DFT results

Within r2SCAN+rVV10, wurtzite CdSe is found to have a cell volume V (Z = 2) of 113.6 Å³.
Al4NP2As (Cm, no. 8) was studied in GFN1-xTB (tight binding), where its conventional cell volume equals 303.6 Å³ and its number of atoms in the cell equals 16.
beta′-MgAg was studied in DFT (PBEsol), where its unit cell volume equals 35.39 Å³ and its number of atoms in the cell equals 2.
Within optB88-vdW, FeB2 (P6/mmm, no. 191) is found to have a cell volume of 22.20 Å³, a number of formula units Z of 1 and a volume per atom of 7.399 Å³.
La3Ni2Au2 (P-1, no. 2) was studied in r2SCAN meta-GGA, where its conventional cell volume equals 167.7 Å³ and its number of atoms in the cell equals 7.
Er12Fe2In3 (I4/mmm, no. 139) was studied in DFT (PBE), where its unit cell volume equals 902.4 Å³ and its number of formula units Z equals 2.
Within HSEsol, CdSnS2 (P4/mmm, no. 123) is found to have a unit cell volume of 85.98 Å³ and a number of formula units Z of 1.
Hf3TiC4 (Pmmm, no. 47) was studied in PET-OMat-S (machine-learned potential), where its unit cell volume equals 95.94 Å³, its number of formula units Z equals 1 and its volume per atom equals 11.99 Å³.
Within r2SCAN meta-GGA, MgIrCu (Imma) is found to have a cell volume V of 180.4 Å³ and a number of atoms in the cell of 12.
K2CoFe2O6 (C222) was studied in r2SCAN+U, where its unit cell volume (22 atoms) equals 377.3 Å³ and its volume per atom equals 17.15 Å³.
Within r2SCAN-L, Y2Se2Te (P-3m1, no. 164) is found to have a conventional cell volume of 144.0 Å³ and a number of atoms in the cell of 5.
Ti4C2Te3Se (Amm2) was studied in optB88-vdW, where its unit cell volume equals 452.3 Å³ and its number of formula units Z equals 2.